First-principles data

We ran r2SCAN on NiLaAs [I41md] and found that its wavelength of the dip in R(λ) is 410 nm and its reflectivity at the dip is 33 %.
We ran r2SCAN on Ba2MgTeO6 [Fm-3m] and found that its formation energy from the elements is -2.5 eV per atom.
We ran PET-OMat-S (machine-learned potential) on HfAuCoZn [F-43m] (remark: not the ground state) and found that its min. optical phonon freq. at Γ (imag. as negative) is 111.4 cm-1.
When ZnAuNbTa [Cmm2] is calculated with r2SCAN, the width of the hyperbolic frequency range is 0.00 eV and the ⟨ε2^inter⟩ (800–2500 nm) is 52.
When the CoSi2(110)/CdTe(110) interface is calculated with r2SCAN+rVV10 with HSE06 band edges (remark: this method failed a lab check: a barrier's change between two metals on one substrate), the electron Schottky barrier is 0.401 eV and the hole Schottky barrier is 0.890 eV.
When Nb2Ca4O9 [P21/c] is calculated with r2SCAN, the rms displacement of O along the a axis at 298 K is 0.090 Å, the root-mean-square displacement of oxygen atoms along b at 298 K is 0.086 Å and the rms displacement of O along c at 298 K is 0.091 Å.
When PrAlO3 [R-3c] is calculated with SCAN, the formation energy from the elements is -3.6 eV per atom.
When V2ZnTe4 [I41/amd] is calculated with r2SCAN with spin–orbit coupling, the local orbital moment on V for spin quantisation along the c axis is -0.040 Bohr magnetons and the orbital moment μL of V for spins parallel to the a axis is -0.029 Bohr magnetons.
We ran r2SCAN+rVV10 on C10H21NO7Zn [P-1] and found that its distance to the convex hull is 129 meV/atom, its cohesive energy of the solid is 4.34 eV per atom and its density ρ is 1.74 g/cm³.
We ran r2SCAN+rVV10 with HSE06 band edges on v_Se in ScAgBaTe2Se [Cmcm] (remark: further charges may be stable; By its imaginary polar vibration the perfect crystal would distort at 0 K, and these numbers are for the undistorted form) and found that its (+1/+2) CTL above the VBM is 0.25 eV, its (+1/+2) CTL below the CBM is 0.99 eV, its (0/+1) CTL above the VBM is 0.26 eV and its donor ionization energy (0/+1) is 0.98 eV.
We ran HSE06 on CuGeAsTe [R3m] and found that its MFP below which phonons contribute 50% of κ_lat at 300 K (HSE06, BTE) is 60.2 nm and its 4ph share of the total scattering rate of heat-carrying phonons at 300 K (HSE06 phonon BTE) is 12.0 %.
When USeCl [P-1] is calculated with r2SCAN+rVV10, the distance to the convex hull is 69 meV/atom, the cohesive energy of the solid is 5.23 eV per atom, the density ρ is 6.80 g/cm³ and the spin-orbit-corrected formation energy per atom is -1.843 eV per atom.
When Ir6CrMo [P-6m2] is calculated with r2SCAN, the saturation magnetic polarisation Js is 0.14 T and the DOS spin polarization at EF is 41 %.
When MgAg2Cd [Fm-3m] is calculated with r2SCAN (remark: metallic, and in good metals electrons carry most of the heat), the electronic thermal conductivity from the Wiedemann–Franz law at 300 K is 160 W/(m K), the Pugh ratio (K/G) is 3.22, the P-wave velocity VP is 3.79 km/s, the sound velocity vT (shear mode) is 1.78 km/s, the Debye sound velocity vD is 2.00 km/s, the Debye temperature θD is 226 K and the minimal lattice thermal conductivity (k_min) is 0.59 W/(m K).
When PdCoSb2 [P-3m1] is calculated with r2SCAN, the formation energy from the elements is -0.2 eV per atom.
When ScInS3 [C2/m] is calculated with HSE06, the calculated minimum direct band gap is 0.90 eV and the calculated band gap with SOC is 0.90 eV.
When Rh4YMg [F-43m] is calculated with PBEsol, the polarization-averaged intraband plasma energy is 4.382 eV, the (ρλ)_avg over directions is 11.58 10⁻¹⁶ Ω m², the Poisson's ratio (Voigt–Reuss–Hill average) is 0.320, the vL (polycrystal) is 5.497 km/s, the speed of sound (shear waves, polycrystal) is 2.830 km/s and the ΘD (elastic) is 371.0 K.
When RhNi3Y2Ge4 [P-4m2] is calculated with r2SCAN, the elastic stiffness constant C11 is 217 GPa, the elastic stiffness constant C12 is 72.5 GPa, the elastic stiffness constant C13 is 113 GPa, the elastic stiffness constant C33 is 210 GPa, the elastic stiffness constant C44 is 74.5 GPa and the elastic stiffness constant C66 is 49.6 GPa.
When K3NaV2O7 [C2/m] is calculated with r2SCAN, the distance to the convex hull is 0.0 meV/atom, the cohesive energy of the solid is 5.00 eV per atom and the density ρ is 2.82 g/cm³.
When potassium fluoroselenite [P21/m] (uniaxial strain ε = +0.8% along [100]) is calculated with MACE-MPA-0 (machine-learned potential), the strain-induced change in total energy is 0.135 meV/atom and the σ_uniaxial (tensile > 0) is 0.273 GPa.
When a-HfSiO4 with a Ni3Co overlayer is calculated with r2SCAN with HSE06 band edges (remark: a learned potential made the glass; doubtful), the hole Schottky barrier is 4.275 eV.
When GaHf4PN2 [P-6m2] is calculated with r2SCAN, the Hf 5d PDOS at EF (states/eV/Hf atom) is 0.43, the Ga 4s PDOS at EF (states/eV/Ga atom) is 0.036, the Ga 4p PDOS at EF (states/eV/Ga atom) is 0.30, the P 3p PDOS at EF (states/eV/P atom) is 0.063 and the N 2p PDOS at EF (states/eV/N atom) is 0.062.
We ran r2SCAN+rVV10 on Sn2SbSe3 [Immm] and found that its Bader volume averaged over Sn sites is 23.9 Å3, its Bader volume averaged over Sb sites is 25.4 Å3 and its Bader volume averaged over Se sites is 28.7 Å3.
When Mn4NiO8 [C2/m] is calculated with r2SCAN+U, the shear elastic modulus is 61.6 GPa, the E-modulus is 153 GPa, the Poisson's ratio ν is 0.24, the density ρ is 4.63 g/cm³, the modulus of hydrostatic compression is 88.7 GPa and the elastic anisotropy (universal index) is 2.2.
We ran r2SCAN+SOC on the (100) surface plane of Ca4Sr3Ba2 [C2/m] (8.3 Å slab) and found that its E_vac − EF is 2.6 eV.
When v_Ir in IrP3O9 [P-1] (Wyckoff site 1a, x = 0, y = 0, z = 0) is calculated with r2SCAN with HSE06 band edges (remark: further charges may be stable), the (-3/-2) CTL above the VBM is 2.64 eV and the (-3/-2) CTL below the CBM is 1.59 eV.
When perovskite SrIrO3 [Pnma] is calculated with r2SCAN, the shear elastic modulus is 65 GPa.
We ran HSE06 with spin–orbit coupling on electron carriers in GaCuTeSe [I212121] and found that its maximum PF/τ at 300 K is 3.3 ×10¹⁰ W/(m K² s), its maximum PF/τ at 600 K is 12 ×10¹⁰ W/(m K² s) and its maximum PF/τ at 900 K is 25 ×10¹⁰ W/(m K² s).
We ran r2SCAN on the (11-1) surface plane of beta-tantalum oxynitride (top layer O, then N) and found that its E − E_VBM of occupied surface states is 0.24 eV and its mean in-plane tensile surface stress is 4.7 N/m.
We ran v2-sregTM on Mg3CdTe4 [Pmm2] and found that its directionally averaged hole effective mass (harmonic mean) is 0.413 m₀.
When CoZr6As2 [P-62m] is calculated with r2SCAN, the V/N is 19 Å^3/atom.
When Cu2V3N [P4132] is calculated with r2SCAN, the V–N nearest-neighbor distance is 2.00 Å and the shortest Cu–Cu distance is 2.37 Å.